| formula | space group | method | remark | result |
|---|---|---|---|---|
| Sn2SiGe2 | R3m | SevenNet-0 (machine-learned potential) | - | shear modulus (Hill average) 11.32 GPa; Young's modulus (Hill average) 31.30 GPa; elastic constant C11 57.75 GPa; elastic constant C12 36.86 GPa; elastic constant C13 36.32 GPa; elastic constant C33 65.46 GPa |
| Pr2CuN3 | Immm | SevenNet-0 (machine-learned potential) | - | shear modulus (Hill average) 72.61 GPa; Young's modulus (Hill average) 187.6 GPa; Poisson's ratio (Hill average) 0.292; longitudinal speed of sound in a polycrystal 5.801 km/s; transverse speed of sound in a polycrystal 3.145 km/s; elastic Debye temperature 427.4 K |
| TaTi2Fe | Ama2 | MACE-MPA-0 (machine-learned potential) | doubtful: it relaxed to a cell whose proportions differ from the given one's by over 8% | shear modulus (Hill average) 34.05 GPa; Young's modulus (Hill average) 93.93 GPa; highest zone-centre vibration of the computed cell 232.1 cm⁻¹; energy of mixing from Ta3Fe and Ti3Fe in the Pm-3n structure -1.972 meV/atom; Poisson's ratio (Hill average) 0.380; longitudinal speed of sound in a polycrystal 4.410 km/s |
| HgAlInS2Te2 | C2 | PET-MAD-S 1.6 (machine-learned potential) | - | shear modulus (Hill average) 17.15 GPa; Young's modulus (Hill average) 43.63 GPa; Poisson's ratio (Hill average) 0.272; longitudinal speed of sound in a polycrystal 3.220 km/s; transverse speed of sound in a polycrystal 1.802 km/s; elastic Debye temperature 192.8 K |
| Cu4C4N4SeS3 | Cm | PET-OMAD-S (machine-learned potential) | - | shear modulus (Hill average) 17.01 GPa; Young's modulus (Hill average) 45.95 GPa; highest zone-centre vibration of the computed cell 2184 cm⁻¹; energy of mixing from CuCNS and CuCNSe in the P63mc structure 2.218 meV/atom; Poisson's ratio (Hill average) 0.350; longitudinal speed of sound in a polycrystal 4.787 km/s |
| Pd5Pt4 | C2/m | EAM (force field) | - | shear modulus (Hill average) 64.71 GPa; Young's modulus (Hill average) 179.7 GPa; Poisson's ratio (Hill average) 0.388; longitudinal speed of sound in a polycrystal 4.634 km/s; transverse speed of sound in a polycrystal 1.982 km/s; elastic Debye temperature 272.2 K |
| Cd3ZnO4 | Cmmm | BLYP+D3 | - | shear modulus (Hill average) 37.37 GPa; Young's modulus (Hill average) 99.05 GPa; Poisson's ratio (Hill average) 0.325; longitudinal speed of sound in a polycrystal 4.427 km/s; transverse speed of sound in a polycrystal 2.253 km/s; elastic Debye temperature 318.4 K |
| In6PSb5 | Pmm2 | DFT (PBEsol) | - | shear modulus (Hill average) 21.50 GPa; Young's modulus (Hill average) 55.73 GPa; Poisson's ratio (Hill average) 0.296; Vickers hardness (empirical estimate) 3.247 GPa; longitudinal speed of sound in a polycrystal 3.645 km/s; transverse speed of sound in a polycrystal 1.963 km/s |
| BiI2Br | P1 | PET-OMAD-S+D3(BJ) (machine-learned potential) | - | shear modulus (Hill average) 7.60 GPa; Young's modulus (Hill average) 19.62 GPa; highest zone-centre vibration of the computed cell 151.5 cm⁻¹; energy of mixing from BiBr3 and BiI3 in the R-3 structure 2.783 meV/atom; Poisson's ratio (Hill average) 0.291 |